First-principles data

Q: What does DFT-HSE06 give for YMgSe2 (space group No. 160)?
A: The calculated VBM–CBM gap is 0.00 eV.

Task: estimate the DFT-r2SCAN result for Mo2Cr4Zn3C3 (space group C2/c).
Answer: enthalpy of formation -0.01 eV atom⁻¹

Task: estimate the DFT-r2SCAN result for NiTiF6 (space group No. 148).
Answer: enthalpy of formation -3.15 eV atom⁻¹

Q: What does LAK give for a Sb_i^0 center in ordered In0.75Ga0.25Sb (space group No. 115) (cell size N_atoms = 32)?
A: The calculated E_gap (HOMO-LUMO) is 0.000 eV.

Task: estimate the DFT-r2SCAN result for crystalline NbN on amorphous HfSiO4 with 4.5 O/nm² between them (remark: a learned potential made the glass).
Answer: work function of the separated electrode 5.735 eV

Q: What does r2SCAN+rVV10 give for a (0 1 0)-oriented Cd(NH3)2B6O10N2H6 surface (space group No. 43) (top layer H, then N)?
A: The calculated band gap at the surface is 4.85 eV.

Q: What does MS2 give for TiZnGa (space group No. 187)?
A: The mean atomic volume is 14.9 Å^3/atom.

Q: What does DFT-PBEsol give for CuAgP2N4 (space group No. 82)?
A: The elastic modulus C33 is 307.6 GPa, the elastic modulus C44 is 107.7 GPa, the ν_H is 0.320, the polycrystalline P-wave velocity is 7.373 km/s, the polycrystalline shear wave velocity is 3.796 km/s and the Debye temperature from elastic constants is 583.2 K.

Q: What does DFT-r2SCAN give for La3Rh2Ag2Ge4 (space group No. 71)?
A: The maximum ρλ over the transport axes is 24.3 ×10⁻¹⁶ Ω m².

Task: estimate the DFT-r2SCAN result for K3PuNb2O9 (space group No. 164).
Answer: size of the spin moment per plutonium atom with spin-orbit interaction included 2.48 Bohr magnetons

Task: estimate the DFT-r2SCAN result for YbPo (space group Fm-3m).
Answer: enthalpy of formation -1.51 eV atom⁻¹

Q: What does r2SCAN+rVV10 give for FrAgCu2Cl4 (space group No. 23)?
A: The CBM effective mass is 0.58 m₀.

Task: estimate the DFT-r2SCAN result for the (0001) surface of Nb4VS8 (space group P63/mmc) (ending in half a plane of V over 4 S).
Answer: direction-averaged surface stress (tensile positive) -0.3 N/m

Task: estimate the DFT-r2SCAN result for Sm-type Ho.
Answer: absorption cross section per unit volume of a small sphere in water from 400 to 700 nm 17 μm²/μm³ and absorption cross section per unit volume of a small sphere in water from 700 to 1350 nm 5.1 μm²/μm³

Q: What does DFT-r2SCAN give for LuAsO4 (space group No. 141)?
A: The highest polar longitudinal optical phonon frequency is 941 cm-1.

Task: estimate the r2SCAN + SOC result for Mn6Co5Ge (space group Cmmm).
Answer: spin part of the magnetisation 2.12 T